Computed values

Q: What does r2SCAN+rVV10 give for C$_{12}$H$_8$CuN$_{10}$ [P2$_1$/c, #14]?
A: The distance to the next valence band of its spin is 0.00 eV and the distance to the valence top of the other spin is 0.23 eV.

Q: What does r2SCAN+rVV10 give for GdH$_2$Cl [R$\bar{3}$m, #166]?
A: The distance to the next valence band of its spin is 1.58 eV.

Q: What does r2SCAN+U give for TiMnO$_3$ [R$\bar{3}$c, #167]?
A: The distance to the next valence band of its spin is 0.04 eV.

Q: What does r2SCAN+rVV10 give for EuIBr [Pnma, #62]?
A: The distance to the next valence band of its spin is 0.00 eV and the distance to the valence top of the other spin is 2.43 eV.

Task: estimate the r2SCAN+U result for GaFeKF$_6$ [C2/c, #15].
Answer: distance to the next valence band of its spin 0.00 eV and distance to the valence top of the other spin 1.92 eV

Task: estimate the r2SCAN+rVV10 result for C$_{14}$H$_{12}$CoN$_2$O$_{10}$ [P$\bar{1}$, #2].
Answer: distance to the next valence band of its spin 0.16 eV and distance to the valence top of the other spin 0.36 eV

Task: estimate the r2SCAN+U+rVV10 result for MnAg$_2$CaBr$_6$ [R$\bar{3}$, #148].
Answer: distance to the next valence band of its spin 0.00 eV

Q: What does r2SCAN meta-GGA give for Ta$_2$CuSr$_3$O$_9$ [C2/m, #12]?
A: The distance to the next valence band of its spin is 0.54 eV.

Task: estimate the r2SCAN+U result for Ti$_3$Nd$_3$O$_8$Se$_2$ [P2$_1$/m, #11].
Answer: distance to the next valence band of its spin 0.20 eV

Q: What does r2SCAN+U give for MnZnLa$_2$O$_6$ [R$\bar{3}$, #148]?
A: The distance to the next valence band of its spin is 0.01 eV.

Task: estimate the r2SCAN+U result for MoFeCa$_2$O$_6$ [C2/m, #12].
Answer: distance to the next valence band of its spin 1.26 eV

Q: What does r2SCAN+rVV10 give for Li3Ce3USe8 [R-3m]?
A: The distance to the next valence band of its spin is 0.00 eV and the distance to the valence top of the other spin is 1.37 eV.

Q: What does r2SCAN+U give for FrCoS$_2$O$_8$ [P$\bar{1}$, #2]?
A: The distance to the next valence band of its spin is 0.00 eV.

Task: estimate the r2SCAN+U result for TlAg2CrF8 [P2/m].
Answer: distance to the next valence band of its spin 0.01 eV

Task: estimate the r2SCAN+rVV10 result for NpIn$_2$CsBr$_6$ [R3, #146].
Answer: distance to the next valence band of its spin 0.11 eV and distance to the valence top of the other spin 0.74 eV

Task: estimate the r2SCAN+rVV10 result for NpMgTl$_2$Se$_4$ [P2/m, #10].
Answer: distance to the next valence band of its spin 0.42 eV

Task: estimate the r2SCAN+U result for Sr4LaMn5O13 [Pm].
Answer: distance to the next valence band of its spin 0.52 eV

Task: estimate the r2SCAN+rVV10 result for Pu$_2$LiRbBr$_8$ [P2/m, #10].
Answer: distance to the next valence band of its spin 0.00 eV and distance to the valence top of the other spin 1.38 eV

Q: What does r2SCAN+U+rVV10 give for SnFe$_2$Cl$_8$ [C2/m, #12]?
A: The distance to the next valence band of its spin is 0.80 eV.

Task: estimate the r2SCAN+U result for WSnF$_5$ [C2/c, #15].
Answer: distance to the next valence band of its spin 0.00 eV

Q: What does r2SCAN+U give for CrSr$_3$O$_5$ [I4/mcm, #140]?
A: The distance to the next valence band of its spin is 0.00 eV.

Task: estimate the r2SCAN+U+rVV10 result for VKBr$_3$ [P6$_3$/mmc, #194].
Answer: distance to the next valence band of its spin 0.00 eV

Q: What does r2SCAN+rVV10 give for C$_{18}$H$_{30}$CoN$_8$O$_{10}$ [P$\bar{1}$, #2]?
A: The distance to the next valence band of its spin is 0.04 eV and the distance to the valence top of the other spin is 0.40 eV.

Q: What does r2SCAN+U give for CoBO$_3$ [P$\bar{1}$, #2]?
A: The distance to the next valence band of its spin is 0.04 eV.

Q: What does r2SCAN meta-GGA give for Cm$_3$SbO$_7$ [Cmcm, #63]?
A: The distance to the next valence band of its spin is 0.01 eV.

Task: estimate the r2SCAN meta-GGA result for Li2AgHgF6 [P1].
Answer: distance to the next valence band of its spin 0.22 eV

Q: What does r2SCAN+rVV10 give for In$_2$BiSe$_4$ [I4/m, #87]?
A: The distance to the next valence band of its spin is 0.27 eV.

Q: What does r2SCAN meta-GGA give for Ir$_6$Ba$_7$O$_{19}$ [C2/m, #12]?
A: The distance to the next valence band of its spin is 0.09 eV.

Q: What does r2SCAN meta-GGA give for CsIrP$_2$O$_8$ [C2/m, #12]?
A: The distance to the next valence band of its spin is 0.10 eV.

Task: estimate the r2SCAN meta-GGA result for Hf$_2$AgTeO$_8$ [Cmmm, #65].
Answer: distance to the next valence band of its spin 0.05 eV

Q: What does r2SCAN meta-GGA give for CuLi$_6$F$_8$ [I4/mmm, #139]?
A: The distance to the next valence band of its spin is 1.44 eV and the distance to the valence top of the other spin is 0.72 eV.

Q: What does r2SCAN+U+rVV10 give for VNa$_6$I$_8$ [Fm$\bar{3}$m, #225]?
A: The distance to the next valence band of its spin is 0.00 eV.